InS (C2/m) by MACE-MPA-0+D3(BJ) (machine-learned potential) → cell volume 636.0 Å³, number of formula units Z 12, volume per atom 26.50 Å³
RuRhCoNi2 (Cm) by r2SCAN → cell volume (10 atoms) 121.3 Å³, volume per atom 12.13 Å³
Ga3AlSb4 (Amm2) by MACE-MPA-0 (machine-learned potential) → cell volume 477.4 Å³, number of atoms in the cell 16, volume per atom 29.84 Å³
MgCu2-type NdPt2 by rVV10 → cell volume 490.6 Å³, number of atoms in the cell 24
BiSb3Se6 (P2_1/m) by r2SCAN → cell volume (Z = 2) 593.0 Å³, volume per atom 29.65 Å³
Pd2In (Fd-3m) by r2SCAN → cell volume (Z = 8) 424.3 Å³
HfZr2GeO8 (C2/m) by OFR2 → cell volume 283.3 Å³, number of atoms in the cell 24, volume per atom 11.81 Å³
Ca2AuN (Fm-3m) by MACE-MPA-0 (machine-learned potential) → cell volume 320.4 Å³, number of formula units Z 4
PdInF5 (P21/c) by r2SCAN → cell volume (28 atoms) 392.8 Å³
K2PtP2 (Cmcm) by r2SCAN → cell volume 528.9 Å³, number of atoms in the cell 20, volume per atom 26.44 Å³
Nb (Im-3m) by GFN1-xTB (tight binding) → cell volume 38.22 Å³, number of atoms in the cell 2, volume per atom 19.11 Å³
Ta2O5 (I4/mmm) by PBE → cell volume (Z = 2) 263.1 Å³